DFT results

[linear response in r²SCAN] LaSiH (Cmcm): electron-phonon mass enhancement parameter λ at the r2SCAN level = 0.24